First-principles data

Crystal; Space group; Theory; Result
AgGaSe₄Si; I-4; WC; unit cell volume (14 atoms) 333.5 Å³
Ca₉Ge₂S₈; P2; DFT-r2SCAN; unit cell volume (Z = 2) 930.2 Å³
As₂CCa₂Sc₂; P-6m2; PET-MAD-S 1.6 (machine-learned potential); "unit cell volume 163.2 Å³; number of formula units Z 1"
CoRhRu; P3m1; DFT-PBEsol; "unit cell volume 37.56 Å³; number of formula units Z 1"
Ge₃O₈Si; P-4; DFT-r2SCAN; "unit cell volume 187.3 Å³; number of formula units Z 1"
Cs₂F₆PRb; Fm-3m; DFT-HSE06; "unit cell volume 824.1 Å³; number of atoms in the cell 40; volume per atom 20.60 Å³"
GaNiTe₂; R-3m; r2SCAN+rVV10; "unit cell volume (hexagonal axes) 3335 Å³; number of formula units Z 36"
Hf₃N₅Sc; Cm; DFT-r2SCAN; "unit cell volume (Z = 2) 230.2 Å³; volume per atom 12.79 Å³"
BrGaInSb; P3m1; rev-vdW-DF2; "unit cell volume 256.6 Å³; number of atoms in the cell 8; volume per atom 32.07 Å³"
CdMoF6; R-3; r2SCAN+U; "unit cell volume (hexagonal axes, Z = 3) 354.5 Å³; volume per atom 14.77 Å³"
AgAs₄Ge₂In; I-4; DFT-r2SCAN; "unit cell volume 398.1 Å³; number of atoms in the cell 16"
In₃Ni₅RhSn₃; Pmm2; DFT-r2SCAN; unit cell volume (Z = 1) 209.3 Å³
tetraindium triselenide; Pnnm; DFT-PBEsol; "unit cell volume 755.9 Å³; number of atoms in the cell 28"
Cs2BiF6; P-3m1; DFT-r2SCAN; unit cell volume (9 atoms) 183.9 Å³
carborundum; P3m1; optB88-vdW; "unit cell volume 67.44 Å³; number of formula units Z 3"
Au₄SeTe; P4mm; optB88-vdW; "unit cell volume 155.6 Å³; number of formula units Z 1"